Computed values

When Cs2Ge2BrCl5 (Cm) is calculated with evGW0@r²SCAN, the calculated Eg is 4.66 eV.
When HfNbC (Fmmm) is calculated with optB88-vdW, the DOS within ~0.2 eV of EF is 0.488 states/eV per atom.
When a substitutional S impurity at the As site in Cd₂SiAs₄ (Pnma, no. 62) (Wyckoff position 4c at (0.1, 0.25, 0.96), growth conditions giving the defect its lowest formation energy) is calculated with r²SCAN with HSE06 band edges (remark: further charges may be stable), the formation energy with the Fermi level at midgap is 0.98 eV.
When Cs2Mn3CrF12 (R-3m) is calculated with r²SCAN+U, the formation energy is -3.04 eV/atom.